r2SCAN meta-GGA gives Yb2PbCl6 (space group P2_1/m) a ρ of 4.92 g/cc, an E_coh of 3.82 eV atom⁻¹ and a DOS(EF) of 0.78 per eV per atom.